According to r2SCAN+rVV10, glassy B0.61Si0.23Y0.16O1.615 (remark: a learned potential made the glass) has a density (d) of 2.721 g cm⁻³, an elastic modulus (E) of 62.034 GPa, an average coordination number of the cations of 3.915, a bond length (mean) of 1.702 Å and a formation energy per atom of -2.857 eV per atom.